Simulation summary

monoclinic Bi2Te2O7 in C2/m, holes / r2SCAN + SOC / highest power factor over relaxation time (300 K): 14 ×10¹⁰ W/(m K² s) / highest power factor over relaxation time (600 K): 23 ×10¹⁰ W/(m K² s) / highest power factor over relaxation time (900 K): 27 ×10¹⁰ W/(m K² s)
Ga5As3S3 in Pmm2, electrons / HSE06 + SOC / highest power factor over relaxation time (with a coefficient of at least 100 microvolt per K, 300 K): 2.1 ×10¹⁰ W/(m K² s) / highest power factor over relaxation time (with a coefficient of at least 100 microvolt per K, 600 K): 10 ×10¹⁰ W/(m K² s) / highest power factor over relaxation time (with a coefficient of at least 100 microvolt per K, 900 K): 24 ×10¹⁰ W/(m K² s)
monoclinic Zn2Sn2As3N in C2, holes / r2SCAN + SOC (remark: The undoped crystal's own electrons and holes change the coefficient by 10 μV/K or more up to 10¹⁹ per cm³ at 300 K, up to 10²⁰ at 600 K and up to 10²⁰ at 900 K, and the second set's often at heavier doping and lower temperature too. Those values, of which some even have their sign reversed, hang on the gap, and on giving electrons and holes the same relaxation time. r2SCAN usually makes a gap too narrow. HSE06 gives these bands a gap of 0.27 eV) / highest power factor over relaxation time (300 K): 9.7 ×10¹⁰ W/(m K² s) / highest power factor over relaxation time (600 K): 34 ×10¹⁰ W/(m K² s) / highest power factor over relaxation time (900 K): 61 ×10¹⁰ W/(m K² s)
monoclinic CuScTe2 in C2/m, CB electrons / r2SCAN + SOC (remark: The undoped crystal's own electrons and holes change the coefficient by 10 μV/K or more up to 10¹⁹ per cm³ at 300 K, up to 10²⁰ at 600 K and up to 10²⁰ at 900 K, and the second set's often at heavier doping and lower temperature too. Those values, of which some even have their sign reversed, hang on the gap, and on giving electrons and holes the same relaxation time. r2SCAN usually makes a gap too narrow. HSE06 gives these bands a gap of 0.48 eV) / highest power factor over relaxation time (300 K): 14 ×10¹⁰ W/(m K² s) / highest power factor over relaxation time (600 K): 41 ×10¹⁰ W/(m K² s) / highest power factor over relaxation time (900 K): 62 ×10¹⁰ W/(m K² s)
monoclinic RhSiTe in P21/c, holes / HSE06 + SOC / highest power factor over relaxation time (with a coefficient of at least 100 microvolt per K, 300 K): 25 ×10¹⁰ W/(m K² s)
monoclinic In3AsTe3 in Cm, CB electrons / r2SCAN + SOC (remark: The undoped crystal's own electrons and holes change the coefficient by 10 μV/K or more up to 10¹⁸ per cm³ at 300 K, up to 10¹⁹ at 600 K and up to 10¹⁹ at 900 K, and the second set's often at heavier doping and lower temperature too. Those values hang on the gap, and on giving electrons and holes the same relaxation time. r2SCAN usually makes a gap too narrow. HSE06 gives these bands a gap of 0.37 eV) / highest power factor over relaxation time (300 K): 0.91 ×10¹⁰ W/(m K² s) / highest power factor over relaxation time (600 K): 5.4 ×10¹⁰ W/(m K² s) / highest power factor over relaxation time (900 K): 16 ×10¹⁰ W/(m K² s)
tetragonal InGaS2 in I4/mcm, CB electrons / HSE06 + SOC / highest power factor over relaxation time (300 K): 2.5 ×10¹⁰ W/(m K² s) / highest power factor over relaxation time (600 K): 7.0 ×10¹⁰ W/(m K² s) / highest power factor over relaxation time (900 K): 14 ×10¹⁰ W/(m K² s)
cubic Y3Cu3Sb4 in I-43d, CB electrons / r2SCAN + SOC (remark: The undoped crystal's own electrons and holes change the coefficient by 10 μV/K or more up to 10¹⁹ per cm³ at 600 K and up to 10¹⁹ at 900 K, and the second set's often at heavier doping and lower temperature too. Those values hang on the gap, and on giving electrons and holes the same relaxation time. r2SCAN usually makes a gap too narrow. HSE06 gives these bands a gap of 0.51 eV) / highest power factor over relaxation time (300 K): 4.0 ×10¹⁰ W/(m K² s) / highest power factor over relaxation time (600 K): 11 ×10¹⁰ W/(m K² s) / highest power factor over relaxation time (900 K): 20 ×10¹⁰ W/(m K² s)
tetragonal red lead in P42/mbc, CB electrons / HSE06 + SOC / highest power factor over relaxation time (300 K): 2.4 ×10¹⁰ W/(m K² s) / highest power factor over relaxation time (600 K): 6.6 ×10¹⁰ W/(m K² s) / highest power factor over relaxation time (900 K): 12 ×10¹⁰ W/(m K² s)
hexagonal BaGeTeO6 in P-6c2, holes / r2SCAN + SOC / highest power factor over relaxation time (300 K): 14 ×10¹⁰ W/(m K² s) / highest power factor over relaxation time (600 K): 20 ×10¹⁰ W/(m K² s) / highest power factor over relaxation time (900 K): 20 ×10¹⁰ W/(m K² s)
orthorhombic SrLa4Al4TiO15 in Cmmm, holes / r2SCAN + SOC / highest power factor over relaxation time (300 K): 27 ×10¹⁰ W/(m K² s) / highest power factor over relaxation time (600 K): 48 ×10¹⁰ W/(m K² s) / highest power factor over relaxation time (900 K): 60 ×10¹⁰ W/(m K² s)
monoclinic Y2MgZrO6 in P21/c, holes / r2SCAN + SOC / highest power factor over relaxation time (300 K): 11 ×10¹⁰ W/(m K² s) / highest power factor over relaxation time (600 K): 19 ×10¹⁰ W/(m K² s) / highest power factor over relaxation time (900 K): 21 ×10¹⁰ W/(m K² s)